DFT results

Formula & Symmetry & Method & IPA optical dielectric constant & Spread of the absorption onset energy E$_{onset}$ between polarisations [eV] & Theoretical maximum solar cell efficiency for a film 500 nm thick [%] & Optical absorption coefficient α at 589 nm [per μm] \\
\hline
LaBa$_4$SbTe$_4$ & I4/mmm, no. 139 & r2SCAN+rVV10 with independent particles and HSE06's gap & 7.57 & 0.88 & 22.1 & 9.59 \\